DFT results

| Crystal | Symmetry | System | Theory | Result | experiment |
|---|---|---|---|---|---|
| Ba9Ca3La4Sb12 | R3 | - | r2SCAN+rVV10 | density ρ 5.43 g/cc; cohesion energy 4.11 eV/atom | - |
| Cs2LiAuO2 | No. 69 | temperature: 300 | Boltzmann equation in PET-MAD, on a structure that the potential relaxed and DFT didn't | ratio of coherences' conductivity κ_C to total lattice thermal conductivity at 300 K (Boltzmann equation, machine-learned force field) 15 %; 4-phonon scattering normalised by total scattering for heat-transporting modes at 300 K (phonon Boltzmann equation, MLFF) 14 %; phonon mean free path at 50% cumulative lattice thermal conductivity at 300 K (BTE, machine-learning potential) 8.5 nm | - |
| NbFe2 | No. 227 | - | DFT-r2SCAN | largest site-resolved magnetic moment 2.50 μB; saturation magnetization 1.26 T; abs((N_↑ − N_↓)/(N_↑ + N_↓)) at E_F 47 %; ferromagnetic stabilization energy relative to the lowest competing magnetic order 18.3 meV per magnetic atom | - |
| Ti2O2(BO3) | C2/c | - | DFT-PBE | density ρ 3.92 g/cc; energy above the convex hull of competing phases 99 meV/atom; cohesion energy 6.76 eV/atom; DOS(E_F) 0.34 per eV per atom | - |
| AsI3 | No. 2 | - | r2SCAN+D4 | density ρ 4.70 g/cc | AsI3 (hexagonal, R-3): density 4.73 g/cm³ (298 K) |
| LiAlS2 | No. 72 | - | DFT-PBE | formation energy from the elements -1.2 eV/atom | - |
| Zn4Al6S13 | No. 217 | - | r2SCANh | formation energy from the elements -1.1 eV/atom | - |
| arsenopyrite-type RuSbTe | P21/c | - | DFT-r2SCAN | optical dielectric constant 18.59; lowest optic-mode frequency ω_opt,min 83 cm-1; highest phonon frequency at Γ with the non-analytical term correction 275 cm-1; highest principal index of refraction 4.49; ⟨Z*⟩(Ru) -5.73 e | - |
| LiBeI3 | No. 12 | - | DFT-HSE06 | calculated band gap E_g 4.9 eV | - |
| C(110) slab | No. 227 | 12.6 Å layer with hydrogen surface passivation | PBE0@PBE | calculated minimum direct band gap 3.404 eV | bulk C (diamond, Fd-3m): smallest direct gap 7.02 eV (single crystal, 295 K, type IIb, optical) |
| LiAc4AsTe4 | R-3m | (0001) surface | DFT-r2SCAN | workfunction 3.2 eV | - |
| RuIrCuAl | No. 99 | - | DFT-PBEsol | cell length a 2.853 angstrom; c 6.380 angstrom; density ρ 12.27 g/cc; average nearest-neighbor distance ⟨d_NN⟩ 2.526 angstrom | - |